r2SCAN gives Hf3Zr3GaSb2 in P-62m a unit-cell volume (Z = 1) of 193.7 Å³ and a volume per atom of 21.52 Å³.
PBEsol gives CaHgBr2 in No. 166 a cell volume (hexagonal axes, Z = 3) of 419.2 Å³ and a volume per atom of 34.93 Å³.
r2SCAN gives Ni2AuSn in No. 221 a unit cell volume (16 atoms) of 231.9 Å³.
PET-OMat-S (machine-learned potential) gives K3TiCl6 in R-3 a unit cell volume (hexagonal axes) of 921.0 Å³ and a number of formula units Z of 3.
PBEsol predicts that BaTlSb in Cmc21 has a cell volume V of 445.9 Å³ and a number of formula units Z of 4.
r²SCAN+D3(BJ)-ATM gives Ti5HfCN5 in No. 156 a conventional cell volume of 118.7 Å³ and a number of formula units Z of 1.
PBEsol gives CuAlC4N4 in P-43m a unit cell volume of 196.2 Å³, a number of atoms in the cell of 10 and a volume per atom of 19.62 Å³.
MACE-MPA-0+D3(BJ) (machine-learned potential) predicts that AlIn2Se3 in No. 1 has a unit cell volume of 342.5 Å³ and a number of formula units Z of 2.
r²SCAN+D4 gives Si3(NH3)Cl11N in No. 1 a unit cell volume of 431.9 Å³ and a number of atoms in the cell of 19.
HSE06+D3 predicts that PbB2Se4 in No. 97 has a volume of the unit cell of 294.3 Å³ and a number of atoms in the cell of 14.
LDA predicts that SrCu2Ga in C2/m has a cell volume V of 156.4 Å³, a number of atoms in the cell of 8 and a volume per atom of 19.54 Å³.
r²SCAN+rVV10 predicts that Cd2Sn2SbAs3 in C2 has a conventional cell volume of 472.2 Å³ and a number of formula units Z of 2.
PBEsol gives YPdTl in No. 189 a volume of the unit cell of 194.1 Å³, a number of formula units Z of 3 and a volume per atom of 21.57 Å³.
SevenNet-0 (machine-learned potential) gives Fe3CoNi in No. 99 a cell volume (10 atoms) of 114.8 Å³.
r²SCAN0 predicts that Cs3Ta2As4O12Cl in No. 11 has a unit cell volume of 869.9 Å³ and a number of formula units Z of 2.
r2SCAN gives MgMo4Al in No. 12 a cell volume V (12 atoms) of 193.8 Å³ and a volume per atom of 16.15 Å³.
r2SCAN predicts that Hf2Ta2Sn in R-3m has a cell volume (hexagonal axes, 15 atoms) of 301.6 Å³.
PBE gives ordered Ga0.5Al0.5Sb0.75As0.25 in No. 38 a unit cell volume of 908.1 Å³ and a number of atoms in the cell of 32.
SevenNet-0 (machine-learned potential) predicts that CdAl4Sb4Se in No. 160 has a unit cell volume (hexagonal axes) of 901.4 Å³ and a number of atoms in the cell of 30.
PET-MAD-S 1.6 (machine-learned potential) predicts that VNbRh6 in No. 123 has a volume of the unit cell (8 atoms) of 111.6 Å³.
r2SCAN gives delta-lanthanum metaborate a volume of the conventional unit cell of 364.0 Å³ and a number of atoms in the cell of 40.
r²SCAN+D4 gives GeAsSe in No. 36 a conventional cell volume of 664.1 Å³ and a number of formula units Z of 8.
r2SCAN gives Pb2Lu2O7 in No. 227 a cell volume V of 1177 Å³, a number of atoms in the cell of 88 and a volume per atom of 13.38 Å³.
r2SCAN predicts that cadmium hafnate in No. 12 has a conventional cell volume (Z = 4) of 271.5 Å³.
PBEsol gives CaCu2Si2N in No. 69 a unit cell volume (Z = 4) of 347.8 Å³.
PBE gives wolfram a unit-cell volume (2 atoms) of 32.21 Å³.
optB88-vdW predicts that ordered Mg0.75Zn0.25SiN2 in No. 1 has a cell volume V of 172.5 Å³ and a number of atoms in the cell of 16.
r²SCAN+D3(BJ) gives rubidium hyperoxide in No. 15 a volume of the unit cell (12 atoms) of 221.9 Å³.
PBE+U gives MnFe2V2O8 in Cmce a unit cell volume (52 atoms) of 632.8 Å³.
r2SCAN predicts that indium orthovanadate in No. 141 has a unit cell volume of 293.3 Å³ and a number of formula units Z of 4.
r2SCAN gives Y3Co5B2 in P4/mbm a cell volume V of 279.6 Å³, a number of atoms in the cell of 20 and a volume per atom of 13.98 Å³.
r2SCAN predicts that CoIn12V3O28 in No. 44 has a volume of the conventional unit cell (Z = 2) of 1045 Å³ and a volume per atom of 11.87 Å³.